First-principles data

Q: What does r²SCAN give for Zr3Ir2In3 (P-62m)?
A: The N(E$_F$) is 0.31 per eV per atom.

Q: What does r²SCAN give for NiAs-type nickel bismuthide?
A: The N(E$_F$) is 0.63 per eV per atom.

Task: estimate the r²SCAN result for Co3InB (Pm-3m).
Answer: N(E$_F$) 0.38 per eV per atom

Q: What does r²SCAN give for HfCu$_2$Au (#59)?
A: The N(E$_F$) is 0.47 per eV per atom.

Task: estimate the r²SCAN result for Sr$_2$Ir$_3$CuGa$_4$ (#115).
Answer: N(E$_F$) 0.44 per eV per atom

Task: estimate the r²SCAN result for ScMg$_2$Pd (#216).
Answer: N(E$_F$) 0.74 per eV per atom

Q: What does r²SCAN give for NbV$_6$Mo (#38)?
A: The N(E$_F$) is 1.30 per eV per atom.

Task: estimate the r²SCAN+rVV10 result for Pt$_2$Te$_2$Se (#166).
Answer: N(E$_F$) 0.27 per eV per atom

Q: What does r²SCAN give for Mg$_2$Ag$_9$In (#123)?
A: The N(E$_F$) is 0.24 per eV per atom.

Q: What does r²SCAN give for Mg$_{14}$NiBi (#187)?
A: The N(E$_F$) is 0.41 per eV per atom.

Task: estimate the r²SCAN result for LaFeAl (C2/m).
Answer: N(E$_F$) 0.40 per eV per atom

Q: What does r²SCAN give for YFe$_2$Co$_2$B (#35)?
A: The N(E$_F$) is 0.40 per eV per atom.

Q: What does r²SCAN give for Ba$_7$PtAu$_3$ (#8)?
A: The N(E$_F$) is 0.74 per eV per atom.

Q: What does r²SCAN give for La$_2$Cu$_2$In (#55)?
A: The N(E$_F$) is 0.80 per eV per atom.

Q: What does r²SCAN give for Mg5NiAu4 (P4/mmm)?
A: The N(E$_F$) is 0.30 per eV per atom.

Task: estimate the r²SCAN result for Y$_4$Ni$_2$InSn$_4$ (#12).
Answer: N(E$_F$) 0.39 per eV per atom

Task: estimate the r²SCAN result for Y$_5$CoRh$_4$ (#123).
Answer: N(E$_F$) 0.37 per eV per atom

Task: estimate the r²SCAN result for Ca3PtGe3 (C2/m).
Answer: N(E$_F$) 0.27 per eV per atom

Task: estimate the r²SCAN result for CaLa$_2$Al (#123).
Answer: N(E$_F$) 0.94 per eV per atom

Task: estimate the r²SCAN+U result for CuPtTaO$_6$ (#102).
Answer: N(E$_F$) 0.27 per eV per atom

Q: What does r²SCAN give for La3Mn4Sn4 (Immm)?
A: The N(E$_F$) is 0.49 per eV per atom.

Task: estimate the r²SCAN result for Ca$_3$AuSi$_3$ (#12).
Answer: N(E$_F$) 0.22 per eV per atom

Task: estimate the r²SCAN result for NbNi$_{12}$Sn$_3$ (#123).
Answer: N(E$_F$) 0.23 per eV per atom

Task: estimate the r²SCAN result for Ca3Pd4Sn7 (C2/m).
Answer: N(E$_F$) 0.41 per eV per atom